First-principles data

Within r2SCAN meta-GGA, La4Ru2Zn (R-3m, no. 166) is found to have an absolute value of eQV_zz/h at the zinc nucleus of 30.0 MHz and a highest pure quadrupole resonance frequency of zinc of 9.01 MHz.

La8CoNiPt2 (P2/m) was studied in r2SCAN meta-GGA, where its absolute value of eQV_zz/h at the nickel nucleus equals 17.1 MHz and its highest pure quadrupole resonance frequency of nickel equals 9.18 MHz.

LaRuP2 (P2_1/m, no. 11) was studied in r2SCAN meta-GGA, where its absolute value of eQV_zz/h at the ruthenium nucleus equals 49.5 MHz and its highest pure quadrupole resonance frequency of ruthenium equals 14.8 MHz.

RbBaYCl6 (P-31c) was studied in r2SCAN+rVV10, where its absolute value of eQV_zz/h at the chlorine nucleus equals 6.28 MHz and its highest pure quadrupole resonance frequency of chlorine equals 3.46 MHz.